Simulation summary

CdCs2Br2Cl2 (space group I4/mmm, tetragonal) | r2SCAN+rVV10 | electron band mass 0.48 m0
Sr7Re4O19 (space group C2/m) | r2SCAN | electron band mass 2.30 m0
Au2NaRb3P2 (space group Pm, monoclinic) | r2SCAN+rVV10 | electron band mass 0.35 m0
RbLiTe (space group P4/nmm) | LDA | electron band mass 0.22 m0
NbTaCaO6 (space group Cm, monoclinic) | AM05 | electron band mass 1.40 m0
CuPO4 (space group C2/c) | r2SCAN | electron band mass 4.20 m0
Al2GeSe (space group I-42d, tetragonal), -1.6% (001) biaxial strain | optB88-vdW | electron band mass 0.10 m0
NbBiO4 (space group Cmc2_1, orthorhombic) | rSCAN | electron band mass 0.92 m0
MoTeSe (space group R3m) | r2SCAN+rVV10 | electron band mass 0.62 m0
Tl3Pr2PmS6 (space group C2/m) | r2SCAN+rVV10 | electron band mass 0.87 m0
ZrHfAmKO6 (space group Cm, monoclinic) | r2SCAN | electron band mass 22.00 m0
GeC2N2S2 (space group P-1) | r2SCAN | electron band mass 0.95 m0